Simulation summary

PET-MAD-S 1.6 (machine-learned potential) run on orthorhombic Ga2AlPAs2 (Imm2) finished: cell volume V = 264.0 Å³, number of formula units Z = 2
PBEsol run on TaW2MoAs4 (Pmm2) finished: cell volume V (Z = 1) = 129.2 Å³, volume per atom = 16.15 Å³
PBEsol run on hexagonal CuCoAl (P-62m) finished: cell volume = 106.3 Å³, number of atoms in the cell = 9
LDA+U run on rhombohedral calcium hafnate (R-3) finished: unit cell volume (hexagonal axes, Z = 6) = 385.7 Å³, volume per atom = 12.86 Å³
r2SCAN run on CsCl-type SrSe (Pm-3m) finished: cell volume V (Z = 1) = 55.19 Å³
r2SCAN0 run on alpha-titanium finished: cell volume V = 34.30 Å³, number of atoms in the cell = 2
SevenNet-l3i5 (machine-learned potential) run on rhombohedral CdCu2Zn2Se5 (R3m) finished: volume of the unit cell (hexagonal axes) = 704.4 Å³, number of atoms in the cell = 30
r2SCAN-L run on hexagonal LaB2 (P6/mmm) finished: unit cell volume = 41.39 Å³, number of atoms in the cell = 3
PBEsol run on tetragonal HfZr2 (I4/mmm) finished: unit cell volume = 132.2 Å³, number of formula units Z = 2, volume per atom = 22.03 Å³
r2SCAN run on monoclinic Nb4Ni3Ir5 (Pm) finished: volume of the conventional unit cell = 176.2 Å³, number of formula units Z = 1, volume per atom = 14.68 Å³
PET-OMat-S (machine-learned potential) run on IrCoZnGa (F-43m) finished: unit cell volume = 210.2 Å³, number of formula units Z = 4
r2SCAN+rVV10 run on HgIn2TiS6 (I41/amd) finished: cell volume V (Z = 8) = 1826 Å³
N12 run on tetragonal lutetium niobate (I41/amd) finished: unit-cell volume (24 atoms) = 332.0 Å³
SevenNet-0 (machine-learned potential) run on alpha-nickel(II) sulfide (P63/mmc) finished: cell volume (4 atoms) = 53.09 Å³
PBEsol run on orthorhombic SrPb (Cmcm) finished: volume of the conventional unit cell = 283.3 Å³, number of formula units Z = 4
PBE+D3(BJ) run on TiMoSe2Te2 (P3m1) finished: unit cell volume (Z = 1) = 135.9 Å³
r2SCAN run on La2Mg4NiCu (Amm2) finished: cell volume (16 atoms) = 365.8 Å³, volume per atom = 22.86 Å³
PET-MAD-S 1.6 (machine-learned potential) run on Cd3F2Br4 (I4/mmm) finished: unit cell volume (Z = 2) = 541.1 Å³
r2SCAN run on ZrNb5C6 (P4/mmm) finished: unit-cell volume (Z = 1) = 138.3 Å³
r2SCAN run on B2 TiOs finished: unit cell volume (Z = 1) = 29.24 Å³, volume per atom = 14.62 Å³
PBE run on CdZn2Te3 (I-4m2) finished: unit cell volume (12 atoms) = 379.9 Å³, volume per atom = 31.66 Å³
r2SCAN+U run on CoFe2F8 (I-42m) finished: cell volume V = 243.8 Å³, number of atoms in the cell = 22
PBEsol run on cubic RhAgCuAl (F-43m) finished: unit cell volume = 224.3 Å³, number of atoms in the cell = 16, volume per atom = 14.02 Å³
r2SCAN run on orthorhombic copper germanium sulfide (Imm2) finished: conventional cell volume (Z = 2) = 219.6 Å³